crystal	space group	case	functional	calculated bandgap used in the calculation [eV]
Lu₂O₆U	P321, trigonal	temperature: 900, carriers: electrons, doping: 19	r2SCAN's bands with HSE06's correction to the gap (without spin-orbit coupling)	3.81